trigonal AlGaN2 [P3m1]
functional: DFT-r2SCAN
(∂Eg/∂T)_V at 300 K: -0.37 meV/K
fixed-lattice el-ph contribution to ΔEg(ZPR): -267 meV
phonon-induced band gap shift at 300 K (fixed lattice, including zero-point motion): -328 meV

sulvanite-type TaCu3Te4
functional: DFT-r2SCAN
(∂Eg/∂T)_V at 300 K: -0.25 meV/K
fixed-lattice el-ph contribution to ΔEg(ZPR): -21 meV
phonon-induced band gap shift at 300 K (fixed lattice, including zero-point motion): -81 meV

rhombohedral InBiSe3 [R3m]
functional: DFT-r2SCAN
(∂Eg/∂T)_V at 300 K: -0.29 meV/K
fixed-lattice el-ph contribution to ΔEg(ZPR): -44 meV
phonon-induced band gap shift at 300 K (fixed lattice, including zero-point motion): -112 meV